r²SCAN run on amorphous Fe66Co22B12 alloy (remark: a learned potential made the glass; some cells are partly ordered) finished: phonon entropy at 300 K = 3.20 k_B per atom, zero-point energy per atom = 44.0 meV per atom
r2SCAN+rVV10 run on a-Ge20Sb5S48Te27 (remark: a learned potential made the glass) finished: phonon entropy at 300 K = 4.50 k_B per atom, zero-point energy per atom = 34.1 meV per atom
r2SCAN+rVV10 run on a-Si11Te89 (remark: a learned potential made the glass) finished: phonon entropy at 300 K = 5.87 k_B per atom, zero-point energy per atom = 20.6 meV per atom
r2SCAN+rVV10 run on amorphous 82.3SiO2–13.5MgO–4.2Al2O3 (mol%) (remark: a learned potential made the glass) finished: phonon entropy at 300 K = 1.71 k_B per atom, zero-point energy per atom = 101 meV per atom